- 2H-stannic sulfide (P-3m1, trigonal): PBEsol, with HSE06's band energies weighted electron mobility μ(m*_DOS/m_e)^(3/2) 120 cm² V⁻¹ s⁻¹, electron mobility along the c axis of a tetragonal, trigonal or hexagonal crystal 31 cm² V⁻¹ s⁻¹